When the (Va_B + Be_B) complex in hexagonal BN is calculated with PBE0 (remark: Be_B–v_B(-3) may not be converged; Be_B–v_B can rearrange into a lower defect), the E(-2/-3) - E_VBM is 4.92 eV.
We ran HSE06 on Sn on Bi's site in Bi2GeO5 (Cmc21) and found that its E(+1/-1) - E_VBM is 2.32 eV and its E_CBM - E(+1/-1) is 1.47 eV.
We ran HSE06 on an Ag_Hf center in Hf₁₆.₆₇Si₁₆.₆₇O₆₆.₆₇ glass (average over sites) (remark: this method failed its lab check; a learned potential made the glass) and found that its E(0/-2) - E_VBM is 1.77 eV, its E_CBM - E(0/-2) is 4.17 eV, its E(-1/-3) - E_VBM is 2.14 eV and its E_CBM - E(-1/-3) is 3.80 eV.
We ran DD-RSH-CAM on an I_Te center in orthorhombic Ba₂Ge₂Te₅ (No. 33) (site at 0.08 0.7 0.55, multiplicity 4, Wyckoff letter a) (remark: further charges may be stable) and found that its E(+1/-1) - E_VBM is 1.24 eV and its E_CBM - E(+1/-1) is 0.25 eV.
When a Ge_Sb center in monoclinic AgGeSbO₅ (No. 15) is calculated with r2SCAN with HSE06 band edges (remark: further charges may be stable), the E(0/-1) - E_VBM is 1.20 eV and the E_CBM - E(0/-1) is 0.91 eV.
When a Hᵢ center in monoclinic NbAlO₄ is calculated with HSE06, the E(+1/0) - E_VBM is 4.10 eV, the E_CBM - E(+1/0) is 1.02 eV, the E(0/-1) - E_VBM is 4.63 eV and the E_CBM - E(0/-1) is 0.49 eV.
We ran r2SCAN with HSE06 band edges on a Va_S center in orthorhombic Rh₂BaGe₄S₆ (No. 61) (Wyck. 8c, x/a = 0.0, y/b = 0.55, z/c = 0.0) and found that its E(+2/+1) - E_VBM is 0.60 eV, its E_CBM - E(+2/+1) is 1.46 eV, its E(+1/0) - E_VBM is 0.70 eV, its E_CBM - E(+1/0) is 1.36 eV, its E(0/-2) - E_VBM is 1.54 eV and its E_CBM - E(0/-2) is 0.52 eV.
We ran HSE06 on the (Cuᵢ + S_O) complex in alpha-quartz SiO₂ (No. 154) (remark: S_O–Cu_i(+2) is lower with its parts further apart) and found that its E(+2/+1) - E_VBM is 1.31 eV and its E_CBM - E(+2/+1) is 6.47 eV.
We ran r2SCAN with HSE06 band edges on a Va_S center in monoclinic Sr₃B₂S₆ (No. 15) (8f (0.07, 0.2, 0.93)) and found that its E(+2/+1) - E_VBM is 1.61 eV, its E_CBM - E(+2/+1) is 1.69 eV, its E(+1/0) - E_VBM is 1.96 eV, its E_CBM - E(+1/0) is 1.34 eV, its E(0/-1) - E_VBM is 3.14 eV and its E_CBM - E(0/-1) is 0.16 eV.
When Sn on Bi's site in CsBiF6 (R-3) is calculated with HSE06 (remark: further charges may be stable), the E(0/-1) - E_VBM is 2.31 eV and the E_CBM - E(0/-1) is 3.09 eV.
When a Va_S center in tetragonal Cd₃Hg₂SeS₄ (No. 119) (4f position, fractional coordinates 0, 0.5, 0.65) is calculated with DD-RSH-CAM (remark: further charges may be stable), the E(+2/0) - E_VBM is 0.98 eV and the E_CBM - E(+2/0) is 0.39 eV.
When an Al_Mg center in orthorhombic MgLi₂Br₄ (No. 65) is calculated with r2SCAN with HSE06 band edges (remark: further charges may be stable), the E(+1/-1) - E_VBM is 4.27 eV and the E_CBM - E(+1/-1) is 1.53 eV.
We ran r2SCAN with HSE06 band edges on Ta on Zr's site in Zr(PO4)F (C2/c) and found that its E(+1/0) - E_VBM is 4.57 eV, its E_CBM - E(+1/0) is 1.57 eV, its E(0/-1) - E_VBM is 5.69 eV and its E_CBM - E(0/-1) is 0.45 eV.
We ran r2SCAN with HSE06 band edges on Cl on F's site in hexagonal RbMgF3 (P63/mmc) (site 6h at 0.52 0.04 0.25) and found that its E(+2/+1) - E_VBM is 0.30 eV, its E_CBM - E(+2/+1) is 9.00 eV, its E(+1/0) - E_VBM is 1.54 eV and its E_CBM - E(+1/0) is 7.76 eV.
We ran r2SCAN with HSE06 band edges on an Ir_Ga center in monoclinic Ga₂O₃ (Wyckoff 4i, at 0.34 0 0.19 in direct coordinates) (remark: further charges may be stable) and found that its E(+2/+1) - E_VBM is 1.25 eV, its E_CBM - E(+2/+1) is 2.93 eV, its E(+1/0) - E_VBM is 2.43 eV and its E_CBM - E(+1/0) is 1.75 eV. Experimentally, Ga2O3 (C2/m) has a defect level below the conduction band of 2.25 eV (single crystal, for Ir, deep donor, Ir3+/Ir4+, Ga(II) site, optical threshold, photoinduced IR absorption).
We ran HSE06 on a Va_O center in tetragonal scheelite NbLuO₄ (remark: further charges may be stable) and found that its E(+2/+1) - E_VBM is 3.32 eV, its E_CBM - E(+2/+1) is 2.03 eV, its E(+1/0) - E_VBM is 4.09 eV and its E_CBM - E(+1/0) is 1.26 eV.